Ba2CePtO6 (No. 225) was studied in r2SCAN, where its bulk modulus equals 153 GPa. Ba2CuMnAl2F14 (C2/c) was studied in HSE06, where its sizes of the largest moments within atomic spheres (Mn) equals 4.30 μB and its sizes of the largest moments within atomic spheres (Cu) equals 0.83 μB. Within r2SCAN+rVV10, InBi3 (No. 21) is found to have a bulk modulus of 51 GPa. La2Pd4InSn (P-3m1) was studied in r2SCAN, where its elastic constant (C11) equals 148 GPa, its elastic constant (C12) equals 81.3 GPa, its elastic constant (C13) equals 63.5 GPa, its elastic constant (C33) equals 112 GPa, its elastic constant (C44) equals 31.5 GPa and its elastic constant (C14) equals 0.4 GPa. Within r2SCAN+rVV10, As2TeS2 (No. 5) is found to have a volume of 25 Å³ per atom. ScMn2Pd8 (No. 12) was studied in r2SCAN, where its formation energy equals -0.5 eV per atom. Within r2SCAN, carbon in an interstitial position in cubic Zn3N2 is found to have a volume that one added C atom takes up of 18.2 Å³ and a change of the cell's net moment with one C atom added of 0.81 μB. Ni12Pt3Cu (No. 123) was studied in r2SCAN, where its nearest neighbours (Ni–Cu) equals 2.47 Å, its nearest neighbours (Ni–Ni) equals 2.47 Å and its nearest neighbours (Ni–Pt) equals 2.55 Å. Within r2SCAN, Nb6FeAs2 (P-62m) is found to have a bulk modulus of 189 GPa. Within PBEsol, Rb2CrF5 (No. 123) (+1.5% biaxial strain in the (001) plane) is found to have a net magnetic moment of 0.0 μB per atom. Within r2SCAN, Zn3BeS4 (No. 121) (remark: signs depend on the cell's orientation) is found to have a piezoelectric strain coefficient (d14) of -1.2 pC/N and a piezoelectric strain coefficient (d36) of -1.0 pC/N. Sc2ZnAl9 (No. 123) was studied in r2SCAN, where its interband ε2 (0.5 eV) equals 116, its interband ε2 (0.75 eV) equals 71, its interband ε2 (1 eV) equals 46, its interband ε2 (1.25 eV) equals 39, its interband ε2 (1.5 eV) equals 45 and its interband ε2 (2 eV) equals 36. Within r2SCAN+U, BaYMnO4 (No. 62) is found to have an energy above hull of 0.0 meV/atom and a density of 5.97 g/cm³. Lithium in an interstitial position in Ag2O3 (No. 43) (in equilibrium with the phases into which the crystal would decompose) was studied in r2SCAN with HSE06 band edges, where its formation energy with Fermi level at valence band top (charge +1) equals -0.74 eV and its formation energy with Fermi level at valence band top (charge 0) equals 0.94 eV. Fr2Te (Fm-3m) was studied in r2SCAN+rVV10, where its electrons per atom (filled shells, Te 5s) equals 1.9, its band centre from the valence band top (filled shells, Te 5s) equals -8.99 eV, its electrons per atom (filled shells, Te 5p) equals 5.3 and its band centre from the valence band top (filled shells, Te 5p) equals -0.34 eV. GaCl3 (C2/m) was studied in r2SCAN+D4, where its computed band gap equals 4.8 eV. Within LDA, Sr4Ni4Sn2Si3Ge3 (No. 8) (remark: doubtful: it includes the strain energy of another functional's geometry) is found to have an energy of mixing from Sr2Ni2SnSi3 and Sr2Ni2SnGe3 in the Cm structure of -0.732 meV/atom. Within r2SCAN, BaGdPd4Si4 (P4/mmm) is found to have a density of 7.21 g/cm³, an energy above competing phases of 66 meV/atom, a cohesive energy of 4.91 eV/atom and a states at Fermi level of 0.50 per eV per atom. Within HSE06+SOC, hole carriers in YAl7N8 (No. 8) (remark: The holes are so heavy that they may hop rather than move in bands, which the calculation assumes) is found to have a Seebeck coefficient at 900 K (doping 1e+18 per cm³) of 826 μV/K, a Seebeck coefficient at 900 K (doping 1e+19 per cm³) of 628 μV/K, a Seebeck coefficient at 900 K (doping 1e+20 per cm³) of 430 μV/K and a Seebeck coefficient at 900 K (doping 1e+21 per cm³) of 233 μV/K. Within r2SCAN with HSE06 band edges, a tantalum-on-scandium antisite in double perovskite Ba2ScTaO6 (No. 225) is found to have a transition level above valence band (+2/+1) of 4.45 eV and a transition level below conduction band (+2/+1) of 0.21 eV. Mn3FeSi4 (R3) was studied in r2SCAN+DMFT at 600 K with a fixed double counting, where its resistivity's change with a tenth of the assumed scattering rate equals 40 % and its paramagnet's electronic thermal conductivity at 600 K by DMFT equals 7.2 W/(m K). BaMoF6(1-10) surface (No. 2) (top layer F, then F and F, from the bulk band edges) was studied in HSE06, where its surface electron affinity equals 4.9 eV. Within PET-MAD-S 1.6 (machine-learned potential), Sn2CSi (C2) is found to have a lowest optical phonon at the zone centre (negative if imaginary) of 41.59 cm⁻¹. RhSi2 (Fm-3m) was studied in r2SCAN, where its density equals 5.888 g/cm³, its mean distance to the nearest neighbour equals 2.442 Å, its lattice constant a equals 5.641 Å and its mean distance from the Si site to its 4 nearest neighbours equals 2.442 Å. Within r2SCAN, Ca2MgPt3Si4 (No. 115) is found to have a mean Bader charge (Ca) of 1.42 e, a mean Bader charge (Mg) of 1.57 e, a mean Bader charge (Pt) of -1.97 e and a mean Bader charge (Si) of 0.38 e. Within r2SCAN, YZr4N5 (I4/m) is found to have a computed band gap of 0.0 eV. Within r2SCAN, TaRhAu2 (No. 119) is found to have an absorption of a small sphere in water (400 to 700 nm) of 8.6 μm²/μm³ and an absorption of a small sphere in water (700 to 1350 nm) of 4.0 μm²/μm³. Ga5As4Sb (I-4) was studied in PBEsol, where its formation energy equals -0.3 eV per atom. Within r2SCAN, MgZn2In (No. 123) is found to have a reflectance (450 nm) of 86 %, a reflectance (550 nm) of 89 %, a reflectance (633 nm) of 87 % and a reflectance (650 nm) of 86 %. Within rVV10, Ti4SSe7 (P3m1) is found to have a density of 4.862 g/cm³, a mean distance to the nearest neighbour of 2.559 Å, a lattice constant a of 3.561 Å, a lattice constant c of 24.15 Å and a mean distance from the Ti site to its 6 nearest neighbours of 2.566 Å. Nb2InC (R-3m) was studied in r2SCAN, where its absorption of a small sphere in water (400 to 700 nm) equals 11 μm²/μm³ and its absorption of a small sphere in water (700 to 1350 nm) equals 6.7 μm²/μm³. Within r2SCAN, Bi2Cu2O2TeSe (No. 99) is found to have a static dielectric constant of 119.